Simulation summary

Calculations on Cs2Li2Cd2TeSe3 in C2 with DFT-r2SCAN yield a cell volume of 605.9 Å³, a number of atoms in the cell of 20 and a volume per atom of 30.30 Å³.

Calculations on BiScSTe2 in R3m with PET-OMat-S+D3(BJ) (machine-learned potential) yield a cell volume (hexagonal axes, 15 atoms) of 410.0 Å³.

Calculations on B₂Al₄N₃As₃ in P3m1, no. 156 with DFT-r2SCAN yield a cell volume of 167.4 Å³ and a number of atoms in the cell of 12.

With DFT-PBEsol, we obtain for ZrSi₅C₅Sn in Cm, no. 8 a cell volume (24 atoms) of 306.0 Å³.

With DFT-r2SCAN, we obtain for LiCuZrSe₃ in P2₁/m, no. 11 a cell volume of 252.1 Å³ and a number of atoms in the cell of 12.

With DFT-r2SCAN, we obtain for Ni₂AuAl₂ in P4/mbm, no. 127 a cell volume of 130.8 Å³ and a number of formula units Z of 2.

Calculations on RbKTe₂ in Pmc2₁, no. 26 with r²SCAN+rVV10 yield a cell volume of 293.7 Å³ and a number of atoms in the cell of 8.

Calculations on TaWSe₄ in P6̄m2, no. 187 with PBE+D3(BJ) yield a cell volume (Z = 1) of 122.9 Å³ and a volume per atom of 20.49 Å³.

Calculations on TlMg₂OsO₆ in C2, no. 5 with DFT-HSE06 yield a cell volume (Z = 4) of 475.2 Å³ and a volume per atom of 11.88 Å³.

Calculations on Ba₅Sr₃Ni₂ in Ibam, no. 72 with DFT-r2SCAN yield a cell volume of 1980 Å³, a number of atoms in the cell of 40 and a volume per atom of 49.50 Å³.

Calculations on InGaSb2 in Pmc21 with DFT-PBEsol yield a cell volume of 251.8 Å³ and a number of formula units Z of 2.

Calculations on Pd₂HgIn in Pm3̄m, no. 221 with DFT-r2SCAN yield a cell volume (16 atoms) of 279.2 Å³.

Calculations on Pb₂Sn₂TeS₂Se in Cm, no. 8 with DFT-r2SCAN yield a cell volume of 457.4 Å³ and a number of formula units Z of 2.

With B1WC, we obtain for InAl₃P₄ in P3m1, no. 156 a cell volume of 171.0 Å³ and a number of atoms in the cell of 8.

With PBEsol+U, we obtain for calcium difluoride (CaF₂) in P4₂/mnm, no. 136 a cell volume (6 atoms) of 94.10 Å³ and a volume per atom of 15.68 Å³.

With PET-MAD-S 1.6 (machine-learned potential), we obtain for BaPt3P in P4mm a cell volume of 97.05 Å³ and a number of atoms in the cell of 5.

With DFT-HSE06, we obtain for Hf₃TiV₂Ta₄C₁₀ in Pm, no. 6 a cell volume of 217.7 Å³, a number of formula units Z of 1 and a volume per atom of 10.88 Å³.

Calculations on hafnium pentatelluride (HfTe₅) in Cmcm, no. 63 with DFT-r2SCAN yield a cell volume of 851.3 Å³, a number of formula units Z of 4 and a volume per atom of 35.47 Å³.

Calculations on CaCu in Pm3̄m, no. 221 with DFT-r2SCAN yield a cell volume of 44.07 Å³ and a number of formula units Z of 1.

Calculations on Mg₄TaNbO₉ in P3c1, no. 158 with MACE-MPA-0 (machine-learned potential) yield a cell volume (Z = 2) of 336.9 Å³.

Calculations on Cs₄Zr₉N₁₂ in P3̄, no. 147 with r²SCAN+rVV10 yield a cell volume (25 atoms) of 785.5 Å³.

With DFT-r2SCAN, we obtain for Ta5Rh4Pd in P4/mmm a cell volume (Z = 1) of 157.1 Å³.

With r²SCAN+rVV10, we obtain for Rb3Sc2PaS6 in C2/m a cell volume of 605.0 Å³ and a number of atoms in the cell of 24.

With DFT-r2SCAN, we obtain for Hg₂CdSnF₆ in Pnnm, no. 58 a cell volume of 356.8 Å³, a number of atoms in the cell of 20 and a volume per atom of 17.84 Å³.

With DFT-PBE, we obtain for CTiO₄ in Cmmm, no. 65 a cell volume (12 atoms) of 102.1 Å³.

Calculations on LaCu₂Zn₂ in I4/mmm, no. 139 with DFT-r2SCAN yield a cell volume of 181.0 Å³ and a number of atoms in the cell of 10.

Calculations on B₄SbAs₃ in P4̄3m, no. 215 with PET-OMAD-S (machine-learned potential) yield a cell volume of 117.0 Å³ and a number of formula units Z of 1.

Calculations on oxovanadium(V) phosphate (VPO₅) in P4₂/mbc, no. 135 with DFT-PBEsol yield a cell volume (Z = 8) of 733.2 Å³ and a volume per atom of 13.09 Å³.

With r²SCAN+rVV10, we obtain for Na2MgZr2Te6 in C2/m a cell volume of 671.0 Å³ and a number of formula units Z of 2.

With DFT-r2SCAN, we obtain for BaMg₄Sn₂Si in P4/mmm, no. 123 a cell volume of 210.4 Å³ and a number of formula units Z of 1.

Calculations on MgTaInC in P-6m2 with DFT-r2SCAN yield a cell volume of 131.3 Å³, a number of atoms in the cell of 8 and a volume per atom of 16.42 Å³.

Calculations on rock-salt NaF in Fm-3m with DFT-PBE yield a cell volume of 103.6 Å³, a number of formula units Z of 4 and a volume per atom of 12.95 Å³.